Calculated properties

[bond-order (force field)] Cd2SeTe in R3m: unit-cell volume (hexagonal axes) = 367.9 Å³, number of atoms in the cell = 12, volume per atom = 30.66 Å³